Simulation summary

crystal	method	remark	work of separation [J/m²]
HfO2(001) [Pbca] covered by cubic V3Sb(100)	r2SCAN+rVV10	this method failed a lab check: work of separation	2.63